crystal  space group  method  remark  net magnetic moment [μB/formula unit]
BiInS₂Se  No. 62  DFT (r2SCAN)  -  0.00
Cd₃K₂Te₄  No. 164  r2SCAN+rVV10  -  0.00
Y4SbTe3  R-3m  DFT (r2SCAN)  -  0.00
Tm4RuCd3  P4/mmm  DFT (r2SCAN)  4f moments left out  0.00
HfTi2N4  Cmcm  DFT (r2SCAN)  -  0.00
Au₃Ba₂Na  No. 164  DFT (r2SCAN)  -  0.00
CsPS₃  No. 9  r2SCAN+rVV10  -  0.00
O₈Si₃Th  No. 12  DFT (r2SCAN)  -  0.00